{"compound": "Cr2W3N5", "space_group": "P-6m2", "method": "PET-OMat-S (machine-learned potential)", "volume of the unit cell [Å³]": 96.81, "number of formula units Z": 1}
{"compound": "ordered Ta0.25Nb0.75Co2", "space_group": "R3m", "method": "DFT (PBE)", "volume of the unit cell (hexagonal axes) [Å³]": 455.1, "number of atoms in the cell": 36, "volume per atom [Å³]": 12.64}
{"compound": "Sn2ZrS6", "space_group": "C2/m", "method": "r²SCAN+D3(BJ)", "volume of the unit cell [Å³]": 414.5, "number of formula units Z": 2}
{"compound": "Sn3S2Te4", "space_group": "P3m1", "method": "vdW-DF3-opt2", "volume of the unit cell [Å³]": 250.1, "number of formula units Z": 1, "volume per atom [Å³]": 27.79}
{"compound": "BiSI", "space_group": "Pnma", "method": "rev-vdW-DF2", "volume of the unit cell [Å³]": 407.9, "number of atoms in the cell": 12, "volume per atom [Å³]": 33.99}
{"compound": "Cu3SbSe4", "space_group": "I-42m", "method": "HISS", "volume of the unit cell (Z = 2) [Å³]": 363.0}
{"compound": "beta-HfNBr", "space_group": "R-3m", "method": "DFT (LDA)", "volume of the unit cell (hexagonal axes) [Å³]": 316.5, "number of formula units Z": 6}
{"compound": "Ga2ZnSc3", "space_group": "P4/mmm", "method": "DFT (PBEsol)", "volume of the unit cell (6 atoms) [Å³]": 108.3}
{"compound": "CaCr2B6", "space_group": "Immm", "method": "r²SCAN+rVV10", "volume of the unit cell [Å³]": 163.5, "number of atoms in the cell": 18}
{"compound": "FeCoPt", "space_group": "Imma", "method": "DFT (r2SCAN)", "volume of the unit cell (12 atoms) [Å³]": 152.6, "volume per atom [Å³]": 12.72}
{"compound": "VTaSSe3", "space_group": "P3m1", "method": "rev-vdW-DF2", "volume of the unit cell (6 atoms) [Å³]": 120.4, "volume per atom [Å³]": 20.07}
{"compound": "NaKTe", "space_group": "F-43m", "method": "DFT (PBEsol)", "volume of the unit cell (12 atoms) [Å³]": 459.4, "volume per atom [Å³]": 38.29}
{"compound": "chalcopyrite CuBSe2", "method": "DFT (r2SCAN)", "volume of the unit cell [Å³]": 270.2, "number of formula units Z": 4, "volume per atom [Å³]": 16.89}
{"compound": "InMg11Se4S8", "space_group": "P1", "method": "r²SCANh", "volume of the unit cell [Å³]": 1158, "number of formula units Z": 2}
{"compound": "GaAlB2Sb3As", "space_group": "Pm", "method": "DFT (PBEsol)", "volume of the unit cell [Å³]": 172.9, "number of atoms in the cell": 8, "volume per atom [Å³]": 21.62}
{"compound": "anti-Ruddlesden–Popper Bi2Ca4O", "method": "PET-OMAD-S (machine-learned potential)", "volume of the unit cell [Å³]": 359.9, "number of atoms in the cell": 14}